DFT results

| crystal | symmetry | functional | result |
|---|---|---|---|
| Cs2Po | Fm-3m | r2SCAN shifted to the HSE06 gap with spin–orbit coupling | α_direct at λ = 589 nm 0.00 per μm; theoretical maximum power conversion efficiency of a 0.5 μm thick solar cell from direct absorption 14.5 % |
| Sr2PtZrO6 (strontium platinum zirconium oxide) | Fm-3m | r2SCAN | compression modulus 181 GPa |
| ScHf5Zn6 intermetallic | Immm | r2SCAN | mean Bader charge on scandium atoms 1.43 e; mean Bader charge on hafnium atoms 1.06 e; mean Bader charge on zinc atoms -1.12 e |
| AcPtAl4Si2 | P4/mmm | r2SCAN | Al 3p electron count per atom (filled states) 2.0; centre of gravity of the occupied Al 3p states with respect to the Fermi energy -4.60 eV; Si 3p electron count per atom (filled states) 2.9; centre of gravity of the occupied Si 3p states with respect to the Fermi energy -4.17 eV |